DFT results

| Compound | Symmetry | System | Functional | Remark | Result |
|---|---|---|---|---|---|
| Mg1 Na1 O4 V1 | No. 62 | neutral missing vanadium atom | r²SCAN+U | - | change of the net moment by a vacancy 1 μB |
| O8 Sn1 Zr3 | No. 71 | - | r²SCAN+rVV10 | doubtful: it includes the strain energy of another functional's geometry | energy of formation -3.33 eV/atom |